Formula	Symmetry	Functional	Result
Ti2Li	I4/mmm	PET-OMat-S (machine-learned potential)	cell volume 108.6 Å³; number of atoms in the cell 6; volume per atom 18.10 Å³
Co₃CrGe₂O₈	Imma	PBE+U	cell volume (56 atoms) 609.8 Å³; volume per atom 10.89 Å³